DFT results

Calculations on monoclinic intermetallic LaMg3Co (space group P21/m) with r²SCAN yield a main component V_zz of the EFG tensor at La of 18.6 ×10²¹ V/m², a η_Q(La) of 0.12, a magnitude of C_Q(La) of 92.7 MHz, a highest pure quadrupole resonance frequency of lanthanum of 19.8 MHz, a main component V_zz of the EFG tensor at Co of 10.3 ×10²¹ V/m² and a η_Q(Co) of 0.32.

With r²SCAN, we obtain for Tl2SrNb6Cl18 (space group R-3) a main component V_zz of the EFG tensor at Tl of 4.19 ×10²¹ V/m², a η_Q(Tl) of 0.00, a main component V_zz of the EFG tensor at Sr of 0.087 ×10²¹ V/m², a η_Q(Sr) of 0.00, a magnitude of C_Q(Sr) of 0.643 MHz and a highest pure quadrupole resonance frequency of strontium of 0.107 MHz.

With r²SCAN, we obtain for tetragonal intermetallic SrAuAl3 (space group I4mm) a main component V_zz of the EFG tensor at Sr of 3.84 ×10²¹ V/m², a η_Q(Sr) of 0.00, a magnitude of C_Q(Sr) of 28.4 MHz and a highest pure quadrupole resonance frequency of strontium of 4.73 MHz.

Calculations on Sr2Ir3Al9 (space group Cmcm) with r²SCAN yield a main component V_zz of the EFG tensor at Sr of 5.04 ×10²¹ V/m², a η_Q(Sr) of 0.18, a magnitude of C_Q(Sr) of 37.2 MHz and a highest pure quadrupole resonance frequency of strontium of 6.18 MHz.

Calculations on trigonal intermetallic Li3PmBi2 (space group P-3m1) with r²SCAN yield a main component V_zz of the EFG tensor at Bi of 2.61 ×10²¹ V/m², a η_Q(Bi) of 0.00, a magnitude of C_Q(Bi) of 26.7 MHz and a highest pure quadrupole resonance frequency of bismuth of 4.44 MHz.

Calculations on La2Ag2Si3 (space group Cmcm) with r²SCAN yield a main component V_zz of the EFG tensor at Ag of -2.69 ×10²¹ V/m² and a η_Q(Ag) of 0.25.

Calculations on monoclinic intermetallic Ca8MgRh2 (space group C2/m) with r²SCAN yield a main component V_zz of the EFG tensor at Mg of -0.69 ×10²¹ V/m², a η_Q(Mg) of 0.10, a magnitude of C_Q(Mg) of 3.34 MHz, a highest pure quadrupole resonance frequency of magnesium of 0.999 MHz, a main component V_zz of the EFG tensor at Rh of -2.20 ×10²¹ V/m² and a η_Q(Rh) of 0.07.

Calculations on rhombohedral zinc titanium tungsten oxide (Zn2TiWO6) (space group R3) with r2SCAN+U yield a main component V_zz of the EFG tensor at Ti of -0.41 ×10²¹ V/m², a η_Q(Ti) of 0.00, a magnitude of C_Q(Ti) of 2.46 MHz, a highest pure quadrupole resonance frequency of titanium of 0.527 MHz, a main component V_zz of the EFG tensor at W of 32.2 ×10²¹ V/m² and a η_Q(W) of 0.00.